## Ba3SrCu4O8 (Cm), (010) in-plane biaxial strain of +1%
r²SCAN results
maximum first-shell Cu–neighbour separation r_max: 2.020 Å
strain perpendicular to the (010) plane: -0.667 %